Computed values

rhombohedral Ta<sub>2</sub>NbFe<sub>9</sub> in R-3m, no. 166; r2SCAN; occupation n_5d per Ta atom 4.1; normalized first moment of the occupied Ta 5d projected density of states about E<sub>F</sub> -2.88 eV; occupation n_4d per Nb atom 4.3; normalized first moment of the occupied Nb 4d projected density of states about E<sub>F</sub> -2.60 eV; occupation n_3d per Fe atom 6.8; normalized first moment of the occupied Fe 3d projected density of states about E<sub>F</sub> -2.68 eV